Within r²SCAN+U, Ca3Mn2O9W (space group P2_1/c) is found to have a Mn–O nearest-neighbor distance of 1.89 angstrom, a W–O nearest-neighbor distance of 1.90 angstrom and a Ca–O nearest-neighbor distance of 2.29 angstrom.
Within r²SCAN+rVV10, C2H8NO6P (space group P2_1/c) is found to have an O 2p electron count per atom (filled states) of 4.9, an oxygen 2p band centre (filled states only, valence band top at zero) of -2.89 eV, a N 2p electron count per atom (filled states) of 3.9 and a nitrogen 2p band centre (filled states only, valence band top at zero) of -6.52 eV.
CoPRu (space group Pnma) was studied in r2SCAN meta-GGA (remark: metallic, and in good metals electrons carry most of the heat), where its B/G equals 2.25, its longitudinal sound velocity vL equals 6.67 km s⁻¹, its shear sound velocity equals 3.52 km s⁻¹, its average speed of sound equals 3.94 km s⁻¹, its θD equals 518 K and its minimum phonon thermal conductivity equals 1.5 W m⁻¹ K⁻¹.
The (110) surface plane of Ag2BInSe4 (space group I-4) (AgBSe2 termination above Se, from the bulk band edges) was studied in HSE06 hybrid DFT, where its VBM depth below vacuum equals 6.09 eV.
Within r²SCAN+rVV10 and r²SCAN, AsBaLi (space group P-6m2) is found to have a highest longitudinal piezoelectric constant e of 0.30 C m⁻², a maximum longitudinal piezoelectric coefficient d33* of 5.2 pC/N, a largest shear component of the piezoelectric strain tensor of 10.3 pC/N, a magnitude of the hydrostatic piezoelectric strain constant of 0.0 pC/N, a longitudinal g_max of 41.6 mV m/N and a largest electromechanical coupling k_t² of 0.9 %.
Within HSE06 hybrid DFT, CrIrO4 (space group I4_1md) is found to have a highest Cr on-site moment magnitude within atom-centered spheres of 2.28 μ_B, a highest Ir on-site moment magnitude within atom-centered spheres of 0.67 μ_B and a highest O on-site moment magnitude within atom-centered spheres of 0.27 μ_B.
Within the study of a defect (r²SCAN, against HSE06's band edges), interstitial Ar in Cd2GeAs4 (space group Pnma) is found to have a defect formation energy at mid-gap under the most favorable growth conditions of 2.61 eV and an interstitial formation energy at mid-gap (elemental reference) of 2.61 eV.
CuMgPd2 (space group Fm-3m) was studied in r2SCAN meta-GGA, where its 400–700 nm absorption cross section per volume of a sphere in water in the small-particle limit equals 22 μm²/μm³ and its 700–1350 nm absorption cross section per volume of a sphere in water in the small-particle limit equals 4.7 μm²/μm³.
Within r²SCAN+rVV10 with HSE06 band edges, Na on the Pb site in I4Na2Pb (space group Cmmm) (under the most favorable growth conditions for the defect) (remark: further charges may be stable) is found to have a defect formation energy ΔHD,q (q = -1, EF = EV) of 2.22 eV.
Within r2SCAN meta-GGA, a neutral vacancy on the O sublattice in CuO7P2Sr (space group P2_1/c) (4e site (0.48, 0.64, 0.15), under O-rich conditions) is found to have an energy of formation with atoms fixed at their unrelaxed positions of 4.81 eV and a ΔM_tot of 0.0 μ_B.
Within HSE06 + spin-orbit coupling, holes in BaSrAg2Se2F2 (space group P4mm) is found to have a S (300 K, doping 1e+18 cm⁻³) of 521 μV/K, a S (300 K, doping 1e+19 cm⁻³) of 324 μV/K, a S (300 K, doping 1e+20 cm⁻³) of 142 μV/K and a S (300 K, doping 1e+21 cm⁻³) of 56 μV/K.
2H-NbSe2 (space group P63/mmc) (+2% uniaxial strain along [11-20]) was studied in HISS, where its D(E) averaged from about 0.2 eV below to about 0.2 eV above EF equals 0.761 states/eV per atom.
Ag2Ga2SeTe3 (space group C2) was studied in r²SCAN+rVV10, where its hull distance equals 9 meV/atom, its energy of cohesion equals 3.17 eV per atom, its calculated density equals 5.92 g/cm3 and its formation energy E_f calculated with spin–orbit coupling (SOC) equals -0.340 eV per atom.
Within r²SCAN+rVV10, BiTaO4 (010) on a RuP2 (010) substrate is found to have a work of separation of 0.50 J m-2, a shortest film–substrate distance of 2.95 angstrom and an interfacial dipole energy of -1.13 eV.
Cd4SSeTe2 (space group P-42m) was studied in HLE17, where its theoretical energy band gap equals 1.30 eV.
Within r2SCAN meta-GGA, HfMoNbZn (space group P4mm) is found to have a real part of the dielectric constant at a wavelength of 633 nm of 1.9 and an imaginary part of the relative permittivity at 633 nm of 25.
defect chalcopyrite cadmium gallium telluride was studied in r²SCAN+rVV10 and r²SCAN, where its maximum thickness-shear-mode (TSM) coupling coefficient k² equals 0.5 %, its maximum clamped-film piezoelectric constant e31,f equals 0.11 C m⁻² and its largest piezoelectric energy harvesting (PEH) figure of merit equals 0.13 GPa.
Within r2SCAN meta-GGA, Cu4Ge4Hf2Zr (space group Immm) is found to have a mean Bader basin volume V_Bader of Hf of 14.4 Å^3, a mean Bader basin volume V_Bader of Zr of 15.0 Å^3, a mean Bader basin volume V_Bader of Cu of 13.1 Å^3 and a mean Bader basin volume V_Bader of Ge of 18.6 Å^3.
Within MACE-MPA-0 (machine-learned potential), Sr2LuIn3O8 (space group R-3m) is found to have a ΔEf of -2.47 eV per atom.
V2Mn2Fe2GeSi (space group P-4m2) was studied in r2SCAN meta-GGA, where its 400–700 nm absorption cross section per volume of a sphere in water in the small-particle limit equals 5.3 μm²/μm³ and its 700–1350 nm absorption cross section per volume of a sphere in water in the small-particle limit equals 0.84 μm²/μm³.
Within r2SCAN meta-GGA, Rb2TiO3 (rubidium metatitanate) (space group Cmce) is found to have a B/G of 2.09, a longitudinal sound velocity vL of 3.92 km s⁻¹, a shear sound velocity of 2.12 km s⁻¹, an average speed of sound of 2.37 km s⁻¹, a θD of 260 K and a minimum phonon thermal conductivity of 0.62 W m⁻¹ K⁻¹.
O6PScSr2 (space group Fm-3m) was studied in DFT (PBEsol), where its ΔEf equals -2.99 eV per atom.
Mn2NbTi (space group Fm-3m) was studied in r2SCAN meta-GGA, where its ε″ (interband, 0.5 eV) equals 38, its ε″ (interband, 0.75 eV) equals 25, its ε″ (interband, 1 eV) equals 13, its ε″ (interband, 1.25 eV) equals 18, its ε″ (interband, 1.5 eV) equals 21 and its ε″ (interband, 2 eV) equals 29.
Within r2SCAN meta-GGA, CNa3O7PSr (space group P2_1) is found to have a largest linear electro-optic coefficient of 1.26 pm/V, a maximum n³r of 4.55 pm/V and a highest n³r normalized by the relative permittivity in the field direction of 0.46 pm/V.
Within r²SCAN+rVV10, Ga7InSe5Te3 (space group P3m1) (under biaxial strain of +1.5% in the (0001) plane) is found to have a theoretical energy band gap of 0.51 eV.
BaN8OSi6 (space group Imm2) (-3.6% biaxial strain in (001), no Poisson relaxation) was studied in r2SCAN meta-GGA, where its static dielectric constant ε0 equals 10.4.
Within r2SCAN meta-GGA, Cs2I5Sc (space group P4/mmm) (under uniaxial strain of +1.5% in the [001] direction) (remark: doubtful) is found to have an orientationally averaged effective hole mass (harmonic average) of 0.919 m_0.
CaLa3O12Ti4 (space group Pm) was studied in PBEsol+U, where its wavenumber ν̃ of the most intense IR line equals 342 1/cm, its intensity of the strongest infrared line equals 1860 km/mol, its combined IR intensity of all vibrational modes equals 23587 km/mol and its highest longitudinal-optic (LO) polar mode frequency equals 698 1/cm.
O11Sc2Si4 (space group P-1) (at 1.5 gigapascals) was studied in r²SCAN+D3(BJ) (remark: doubtful), where its orientationally averaged effective hole mass (harmonic average) equals 5.656 m_0.
Within r²SCAN+rVV10, C12H12BN8O4PbRe (space group P-1) is found to have a shear modulus of 7.6 GPa, a modulus of elasticity of 19.6 GPa, a Poisson coefficient of 0.29, a calculated density of 2.88 g/cm3, a hydrostatic bulk modulus of 14.7 GPa and a universal anisotropy of 1.1.
Within vdW-DF2, Rh2FeSn (space group I4/mmm) is found to have a ΔEf of -0.15 eV per atom.
Gd2O5Re (space group P4/n) was studied in r2SCAN meta-GGA, where its elastic constant C16 equals 6.8 GPa.